First-principles data

SrCaSi (P4₂/mmc, No. 131)
functional: r2SCAN
ΔHf: -0.47 eV atom⁻¹

Fr₄I₃Cl (Cmmm, No. 65)
functional: r2SCAN+rVV10
ΔHf: -1.80 eV atom⁻¹

YMg₅Pd₃Zn₃ (Imm2, No. 44)
functional: r2SCAN
ΔHf: -0.43 eV atom⁻¹

Sr₂AgSn₃ (Cm, No. 8)
functional: BEEF-vdW
ΔHf: -0.47 eV atom⁻¹

Hf5TiC4N2 (C2/m)
functional: PET-OMat-S (machine-learned potential)
ΔHf: -1.30 eV atom⁻¹

Y2NiZn (Amm2)
functional: SevenNet-l3i5 (machine-learned potential)
ΔHf: -0.38 eV atom⁻¹

TlInSe₂ (I4/mcm, No. 140)
functional: HSE06+D3
ΔHf: -0.62 eV atom⁻¹

AgZnSn (F-43m, No. 216)
functional: HSE06
ΔHf: 0.09 eV atom⁻¹